First-principles data

At the PBE0 level, monoclinic Zn5S3Se2 (Cm, No. 8) shows a unit cell volume of 422.4 Å³ and a number of formula units Z of 2.